Calculated properties

crystal, space group, case, functional, average outward relaxation of the first-neighbor shell around the defect [angstrom], maximum host-atom displacement [angstrom]
Al4La2Pt3Sn, P-4m2, "neutral Al_Pt (4-fold site), 30-atom cell", r2SCAN meta-GGA, 0.159, 0.173
Fe3CoPd2Ni6, Pm, "neutral Co-on-Pd antisite (next to 4 Fe, 6 Ni and 2 Pd), 24-atom cell", r2SCAN meta-GGA, -0.047, 0.087
Fr2SiCl6, Fm-3m, "neutral Fr vacancy, 36-atom cell", r2SCAN meta-GGA, 0.026, 0.038
C5Nb2Ti3, R-3m, "neutral V_C (site 3 of 3), 40-atom cell", r2SCAN meta-GGA, 0.087, 0.087